DFT results

Crystal & Symmetry & Case & Method & Remark & Result & lab value \\
\hline
YPt₂Ge & Pnma & - & r²SCAN & - & volume-normalised absorption cross-section of a small spherical particle in water over 400–700 nm 14 μm²/μm³; volume-normalised absorption cross-section of a small spherical particle in water over 700–1350 nm 4.5 μm²/μm³ & - \\
minium (Pb₃O₄) & - & - & GGA-PBEsol & - & E_f -1.05 eV/atom & formation enthalpy -734.7 kJ/mol (tetragonal, 298 K) \\
glassy 78.3SiO₂·15.9TiO₂·5.8B₂O₃ & - & - & r2SCAN+rVV10 & a learned potential made the glass & density (d) 2.325 g/cm³; Young's modulus 56.442 GPa; average number of nearest neighbors per cation 3.971; mean bond length 1.633 angstrom; per-atom formation energy -2.967 eV/atom & - \\
Y₆Si₂TeSe₃ & C2/m & (112̄)-oriented surface, terminated by Y₆Si₂TeSe₃ over Y₆Si₂TeSe₃ & r2SCAN+rVV10 & - & workfunction 3.16 eV & - \\
Ni₅As & Cmmm & - & r²SCAN & - & resistivity × MFP, worst axis 13.8 ×10⁻¹⁶ Ω m²; current spin polarisation P 52 % & - \\
Sr₂CoRhO₆ & C2/m & - & r2SCAN+U & may be too low, without LO-TO splitting & phonon cutoff frequency 711 cm^-1 & - \\
Na₄GeO₄ & P1̄ & - & r²SCAN & - & optical permittivity ε_opt 2.56; ionic contribution to the dielectric constant 3.74; refractive index (RI) 1.60; double refraction 0.009; below-gap reflectance 0.053; αe 9.87 Å³ per formula unit & - \\
Y3Ru2Al9 & Immm & - & r²SCAN & - & elastic stiffness constant C11 216 GPa; elastic stiffness constant C12 68.8 GPa; elastic stiffness constant C13 58.3 GPa; elastic stiffness constant C22 168 GPa; elastic stiffness constant C23 61.9 GPa; elastic stiffness constant C33 187 GPa & - \\
tetragonal SrMoO₄ & - & vacant Mo site (Va_Mo), optimal growth conditions for forming the defect & r2SCAN with HSE06 band edges & - & defect formation energy ΔHD,q (q = +2, EF = EV) 1.08 eV; defect formation energy ΔHD,q (q = +1, EF = EV) 2.36 eV; defect formation energy ΔHD,q (q = 0, EF = EV) 5.51 eV; defect formation energy ΔHD,q (q = -1, EF = EV) 8.60 eV; defect formation energy ΔHD,q (q = -3, EF = EV) 16.07 eV & - \\
BaSrIrNiO₆ & F4̄3m & - & RPA@r2SCAN & doubtful: it includes the strain energy of another functional's geometry & E_f -1.83 eV/atom & - \\
BaIr₂In₉ & P6/mmm & - & r²SCAN & - & average on-site IFC (Ba) 23 N/m; average on-site IFC (Ir) 202 N/m; average on-site IFC (In) 97 N/m & - \\
C2/m BiSe2(100) on I41/a BaWO4(001) & - & - & r2SCAN+rVV10 with HSE06 band edges & - & VBO (BiSe₂ − BaWO₄) 3.26 eV; CBO (BiSe₂ − BaWO₄) -2.01 eV & - \\
Sr2Mg3Rh2 & C2/m & - & r²SCAN & - & elastic stiffness constant C44 38.3 GPa; elastic stiffness constant C55 20.1 GPa; elastic stiffness constant C66 26.5 GPa; elastic stiffness constant C15 -0.5 GPa; elastic stiffness constant C25 6.0 GPa; elastic stiffness constant C35 7.7 GPa & - \\
InMo₃Se₃ & P6₃/m & - & r²SCAN & - & average Bader charge of In 0.69 e; average Bader charge of Mo 0.64 e; average Bader charge of Se -0.87 e & - \\
milotaite (PdSbSe) & - & - & r²SCAN & - & Pd root mean square displacement (1D RMSD) at 0 K 0.037 angstrom; Sb root mean square displacement (1D RMSD) at 0 K 0.036 angstrom; Se root mean square displacement (1D RMSD) at 0 K 0.041 angstrom & - \\
Mg2GeO4 & Imma & - & r²SCAN & - & electron effective mass m* 0.35 m_e & - \\
SnGe₄O₉ & C2 & holes in the valence band & HSE06 + spin-orbit coupling & - & highest power factor normalised by the relaxation time at 300 K 17 ×10¹⁰ W/(m K² s); highest power factor normalised by the relaxation time at 600 K 24 ×10¹⁰ W/(m K² s); highest power factor normalised by the relaxation time at 900 K 25 ×10¹⁰ W/(m K² s) & - \\
Ag₂GeSTe₂ & Cmc2₁ & +1.6% uniaxial strain parallel to [100] & TASK & - & median optical transition energy 3.874 eV & - \\
La₂Rh₃Ir₂B₄ & Fmmm & - & r²SCAN & - & N(EF) 0.29 per eV per atom & - \\
SrMnTeO6 & P312 & - & HSE & - & bulk modulus 110 GPa & - \\
Pd₈Zn₃As₂ & Cmmm & - & r²SCAN & - & EFG Vzz (As) 4.38 ×10²¹ V/m²; electric field gradient asymmetry η at the arsenic nucleus 0.61; unsigned quadrupole coupling constant (QCC) of As 32.9 MHz; highest-frequency As NQR line 17.5 MHz & - \\
NbWCo₄ & F4̄3m & - & r²SCAN & - & calculated energy gap 0.00 eV & - \\
IrPTe & Pmn21 & - & HSE & - & calculated Eg^dir 1.859 eV & - \\
Fr₂TlMo₃F₁₂ & R3̄m & - & r2SCAN+U & - & net magnetization 0.17 μB/atom & - \\
FeRh₂Ge & Fm3̄m & - & SevenNet-0 (machine-learned potential) & - & E_f -0.37 eV/atom & - \\
Cs₂U₃PuO₁₂ & R3̄m & - & r²SCAN & - & me* (∥ ab) 14 m_e & - \\
alpha-N & Pa3̄ & under 1.5 GPa pressure & HSE06+D3 & doubtful: the pseudopotential, basis or grid may have caused an error & lattice constant a 5.202 angstrom; theoretical density 1.321 g/cm³; dilatation ΔV/V -17.48 % & N2 (cubic, Pa-3) at ambient pressure: a = 5.66 Å (cryogenic solid), density 1.03 g/cm³ (20 K) \\
Mg₂InPN₄ & Pmn2₁ & - & MS-B86bl & - & electron effective mass m* 0.28 m_e & - \\
Mg₂SnSiAs₄ & I4̄ & - & r2SCAN+rVV10 & - & elastic stiffness constant C11 89.6 GPa; elastic stiffness constant C12 45.4 GPa; elastic stiffness constant C13 50.1 GPa; elastic stiffness constant C33 75.8 GPa; elastic stiffness constant C44 40.0 GPa; elastic stiffness constant C66 34.0 GPa & - \\
beta-Si₃N₄ & P6₃/m & complex of a vacant Si site and a P atom occupying a Si lattice site (Va_Si–P_Si) & r²SCAN & the host may rearrange around P_Si–v_Si(-1); P_Si–v_Si can rearrange into a lower defect; v_Si can rearrange into a lower defect & binding energy of the complex (P_Si⁺ + Va_Si²⁻ ⇌ (P_Si–Va_Si)⁻, energy released on pairing) 1.99 eV & - \\
NbIrPb & F4̄3m & - & GGA-PBEsol & doubtful & hole conductivity effective mass (directional harmonic mean) 0.705 m_e & - \\
ZrTiGe₂O₈ & Immm & under 10 GPa pressure & rigid-ion Morse (force field) & - & lowest ω_opt(Γ) (< 0 if imaginary) 169.6 cm^-1 & - \\